Compound  Space group  System  Theory  Sb IS vs. InSb [mm/s]  Quadrupole coupling eQV_zz at the Sb site [mm/s]  Antimony electric field gradient (V_zz) [×10²¹ V/m²]  η of the EFG at Sb
Ti₁₀Ge₃Sb₃  P-62m, No. 189  121Sb Mössbauer effect  r2SCAN  2.17  5.20  -11.9  0.84
InPd₇Sb₂P₂  I4/mmm, No. 139  121Sb Mössbauer effect  r2SCAN  -1.75  3.80  -8.66  0.00
InLa₂SbO₇  Imma, No. 74  121Sb Mössbauer effect  r2SCAN  7.79  -5.32  12.1  0.28
Ni₂HfScSb₂  I-42d, No. 122  121Sb Mössbauer effect  r2SCAN  2.75  0.59  -1.35  0.66
Ag2MnSbSe4  Pmn21  121Sb Mössbauer spectrum  r²SCAN+rVV10  -4.50  -0.61  1.39  0.12
SbSO₄F₃  P2₁2₁2₁, No. 19  121Sb Mössbauer effect  r²SCAN+rVV10  9.23  6.48  14.8  0.99
BiSc₆Sb₂Te₃  C2/m, No. 12  121Sb Mössbauer effect  r²SCAN+rVV10  1.60  -0.21  0.48  0.46
LaZrSb  I4/mmm  121Sb Mössbauer spectrum  r²SCAN+rVV10  1.75  -1.08  2.47  0.00
Sc2Hf2BiSb  I4mm  121Sb Mössbauer spectrum  r2SCAN  2.23  0.53  -1.20  0.00
YbMn2Sb2  P-3m1  121Sb Mössbauer spectrum  r²SCAN+rVV10  1.77  0.16  -0.36  0.00
LiSbBr6  C2/m  121Sb Mössbauer spectrum  r²SCAN+rVV10  2.65  0.27  -0.62  0.44
GeSbTe  Pnna, No. 52  121Sb Mössbauer effect  r²SCAN+rVV10  -2.40  8.57  -19.6  0.23
Ce₄Sb₃  I-43d, No. 220  121Sb Mössbauer effect  r²SCAN+rVV10  1.31  -2.72  6.19  0.00
SnPd₃Sb  Cm, No. 8  121Sb Mössbauer effect  r2SCAN  0.30  -4.30  9.81  0.24
Cu₄Sr₂Ge₃Sb  P-4m2, No. 115  121Sb Mössbauer effect  r2SCAN  0.06  7.87  -18.0  0.00
BiPt₇Sb₂  I4/mmm, No. 139  121Sb Mössbauer effect  r2SCAN  2.13  1.79  -4.08  0.00
Yb2ScSbO6  P21/c  121Sb Mössbauer spectrum  r2SCAN  5.07  0.79  -1.80  0.73
Pa₃Sb₄  I-43d, No. 220  121Sb Mössbauer effect  r²SCAN+rVV10  0.88  1.59  -3.62  0.00
AgGe₂SbTe₄  Fmm2, No. 42  121Sb Mössbauer effect  r²SCAN+rVV10  -4.83  2.25  -5.14  0.75
Au₆AgSb  Fmmm, No. 69  121Sb Mössbauer effect  r2SCAN  -3.40  3.44  -7.84  0.39
Cu₂BaSb₂  C2/m, No. 12  121Sb Mössbauer effect  r2SCAN  0.14  -11.42  26.1  0.24
BeSiSb₂  I-42d, No. 122  121Sb Mössbauer effect  r²SCAN+rVV10  0.90  12.74  -29.1  0.67